crystal & space group & functional & result \\
\hline
ScNa2RbCl6 & C2, no. 5 & r2SCAN+rVV10 & magnitude of the Sc quadrupole coupling constant 0.548 MHz; maximum scandium nuclear quadrupole resonance (NQR) frequency 0.117 MHz \\
In2BaGe2 & I4/mmm, no. 139 & DFT (r2SCAN) & magnitude of the In quadrupole coupling constant 85.0 MHz; maximum indium nuclear quadrupole resonance (NQR) frequency 14.2 MHz; main component Vzz of the EFG tensor at Ge -9.59 ×10²¹ V/m²; EFG asymmetry (Ge) 0.00; magnitude of the Ge quadrupole coupling constant 45.5 MHz; maximum germanium nuclear quadrupole resonance (NQR) frequency 7.58 MHz \\
Rh6NbHf & P4/mmm, no. 123 & DFT (r2SCAN) & magnitude of the Nb quadrupole coupling constant 2.76 MHz; maximum niobium nuclear quadrupole resonance (NQR) frequency 0.459 MHz \\
Sr2Cs3I2Cl5 & I4/mmm, no. 139 & r2SCAN+rVV10 & magnitude of the I quadrupole coupling constant 51.4 MHz; maximum iodine nuclear quadrupole resonance (NQR) frequency 15.4 MHz \\
CaNiRhGe2 & I-4m2 & DFT (r2SCAN) & magnitude of the Ni quadrupole coupling constant 4.30 MHz; maximum nickel nuclear quadrupole resonance (NQR) frequency 2.15 MHz; main component Vzz of the EFG tensor at Rh -3.33 ×10²¹ V/m²; EFG asymmetry (Rh) 0.00; main component Vzz of the EFG tensor at Ge 5.11 ×10²¹ V/m²; EFG asymmetry (Ge) 0.78 \\
RbZn2BO3Br2 & R32, no. 155 & DFT (r2SCAN) & magnitude of the Zn quadrupole coupling constant 5.72 MHz; maximum zinc nuclear quadrupole resonance (NQR) frequency 1.72 MHz; main component Vzz of the EFG tensor at B 2.54 ×10²¹ V/m²; EFG asymmetry (B) 0.00; magnitude of the B quadrupole coupling constant 2.50 MHz; maximum boron nuclear quadrupole resonance (NQR) frequency 1.25 MHz \\
AlGaCu2Sc4 & R-3m, no. 166 & DFT (r2SCAN) & magnitude of the Ga quadrupole coupling constant 3.37 MHz; maximum gallium nuclear quadrupole resonance (NQR) frequency 1.68 MHz; main component Vzz of the EFG tensor at Al -0.28 ×10²¹ V/m²; EFG asymmetry (Al) 0.00; magnitude of the Al quadrupole coupling constant 0.990 MHz; maximum aluminum nuclear quadrupole resonance (NQR) frequency 0.297 MHz \\
Mo2W3Ta2 & C2/m, no. 12 & DFT (r2SCAN) & magnitude of the Mo quadrupole coupling constant 0.781 MHz; maximum molybdenum nuclear quadrupole resonance (NQR) frequency 0.234 MHz \\
CoMo3Zr2 & R-3m, no. 166 & DFT (r2SCAN) & magnitude of the Mo quadrupole coupling constant 2.78 MHz; maximum molybdenum nuclear quadrupole resonance (NQR) frequency 0.780 MHz; main component Vzz of the EFG tensor at Co -4.20 ×10²¹ V/m²; EFG asymmetry (Co) 0.48; magnitude of the Co quadrupole coupling constant 42.6 MHz; maximum cobalt nuclear quadrupole resonance (NQR) frequency 8.91 MHz \\
Cs2(N3)Cl & P4/mbm & r2SCAN+rVV10 & magnitude of the Cl quadrupole coupling constant 0.370 MHz; maximum chlorine nuclear quadrupole resonance (NQR) frequency 0.185 MHz \\
CuAu2ZnGa & P21/m & DFT (r2SCAN) & magnitude of the Zn quadrupole coupling constant 4.76 MHz; maximum zinc nuclear quadrupole resonance (NQR) frequency 1.34 MHz; main component Vzz of the EFG tensor at Ga -2.66 ×10²¹ V/m²; EFG asymmetry (Ga) 0.84; magnitude of the Ga quadrupole coupling constant 11.0 MHz; maximum gallium nuclear quadrupole resonance (NQR) frequency 6.12 MHz \\
C6H13Cl2NO & P-1, no. 2 & r2SCAN+rVV10 & magnitude of the N quadrupole coupling constant 1.46 MHz; maximum nitrogen nuclear quadrupole resonance (NQR) frequency 1.17 MHz \\